DFT results

Task: estimate the HSE06 result for MnBBiO (Pmc21).
Answer: net moment per formula unit 0.00 μB